Computed values

Compound & Symmetry & System & Method & Remark & Result \\
\hline
ScIrO4 & P21/c, monoclinic & - & r2SCAN + SOC & - & Ir orbital magnetic moment (spin quantization axis along [0.40 0 1]) 0.139 Bohr magnetons; m_orb(Ir) for M ∥ [4 0 −1] 0.017 Bohr magnetons \\
InBi3Te4 & I4/mmm, tetragonal & neutral In-site vacancy (V_In), 40-atom simulation cell, with respect to the elemental phases & HSE06 hybrid DFT & doubtful: it includes the strain energy of another functional's geometry & E_f 0.19 eV \\
NaLi2MoF6 & R-3 & -3% uniaxial strain along [0001] & MACE-MPA-0 (machine-learned potential) & - & softest optical mode frequency at q = 0 (negative if unstable) 107.7 1/cm \\
β-BaP2O6 & - & (010) surface, top layer O, then P and 2 O, from the bulk band edges & r2SCAN meta-GGA & - & surface ionization potential 9.01 eV \\
Sc2Ga5Al & Pbam, orthorhombic & neutral Sc-site vacancy (V_Sc), 32-atom simulation cell, with respect to the elemental phases & DFT (PBEsol) & doubtful & E_f 2.28 eV \\
LiAlSiO4·H2O & Pna21, orthorhombic & electron carriers & r2SCAN + SOC & - & maximum power factor divided by relaxation time at room temperature 3.0 ×10¹⁰ W/(m K² s); maximum power factor divided by relaxation time at 600 K 8.4 ×10¹⁰ W/(m K² s); maximum power factor divided by relaxation time at 900 K 15 ×10¹⁰ W/(m K² s) \\
Sn5SiC4 & R3m, rhombohedral & at 2 gigapascals & MS-PBEl & doubtful: the k-mesh, or the interpolation on it, may be too coarse & density of electronic states g(E) within roughly 0.2 eV on either side of the Fermi level 0.360 states/eV per atom \\
Sn–Si–O glass (26 at.% Sn, 7.3 at.% Si and 66.7 at.% O) & - & - & r2SCAN meta-GGA & a learned potential made the glass & static relative permittivity 12.2 \\
Ba2MgF6 & I4/mmm, tetragonal & electron carriers & r2SCAN + SOC & - & maximum power factor divided by relaxation time at room temperature 3.5 ×10¹⁰ W/(m K² s); maximum power factor divided by relaxation time at 900 K 21 ×10¹⁰ W/(m K² s) \\
Rh4Zn3Ga & P4/mmm, tetragonal & - & r2SCAN meta-GGA & - & real relative permittivity (n² − k²) at 633 nm 0.54; imaginary part of the dielectric function at 633 nm 14 \\
LaNi3Au2 & P6/mmm, hexagonal & - & r2SCAN meta-GGA & - & net magnetic moment μ 0.04 Bohr magnetons per atom \\
Cu2Au4Ge & Cmmm, orthorhombic & - & r2SCAN meta-GGA & - & shortest Cu–Ge distance 2.51 Å; shortest Au–Ge distance 2.63 Å; shortest Cu–Au distance 2.68 Å \\
Ba2YMnTe5 & Cmc21, orthorhombic & - & r2SCAN+rVV10 & - & m(Mn) 4.08 Bohr magnetons \\
Po2Bi2S & - & 2D sheet, parallel bilayer, Po-on-Po stacking & HSE12 & - & electron affinity 4.20 eV \\
Ti2TaCu6 & P6/mmm, hexagonal & at 3 gigapascals & r2SCAN meta-GGA & - & change in cell volume -1.760 % \\
Na2PtSe2 & Cmc21 & - & r2SCAN meta-GGA & - & averaged Na self-IFC 28 N/m; averaged Pt self-IFC 204 N/m; averaged Se self-IFC 123 N/m \\
Sc5Co2Au & Fmmm, orthorhombic & - & optPBE-vdW & - & density of electronic states g(E) within roughly 0.4 eV on either side of the Fermi level 1.113 states/eV per atom \\
cubic perovskite YRh3B & - & - & r2SCAN meta-GGA & - & average spin moment ms per Rh site including the moments it induces 0.18 Bohr magnetons \\
Ca3MnO4 & Pmmm, orthorhombic & - & r2SCAN+U & - & shear modulus G 77.5 GPa; Young's modulus (Y) 193 GPa; transverse contraction ratio 0.24; mass density 3.81 g/cm³; bulk modulus B 126 GPa; universal anisotropy 0.03 \\
Ta2Nb5Fe & Pbam, orthorhombic & - & r2SCAN meta-GGA & - & magnitude of the Ta spin magnetic moment with spin-orbit coupling 0.17 Bohr magnetons; magnitude of the Fe spin magnetic moment with spin-orbit coupling 2.02 Bohr magnetons \\
Bi4Ta2O11 & P-1, triclinic & - & r2SCANh & - & average volume per atom 14.5 Å³ per atom \\
AgMg2GaSe4 & I-42m & - & r2SCAN+rVV10 & - & distance to the convex hull 17 meV atom⁻¹; cohesive energy 3.56 eV atom⁻¹; mass density 4.46 g/cm³ \\
Mn2SnO4 & Imma, orthorhombic & - & r2SCAN+U & - & average vibrational frequency of the manganese atoms 196 1/cm; average vibrational frequency of the tin atoms 206 1/cm; average vibrational frequency of the oxygen atoms 424 1/cm \\
GaPO4 & C2221 & (011) surface, ending in 2 O over O & r2SCAN meta-GGA & - & surface formation energy 0.92 J/m2 \\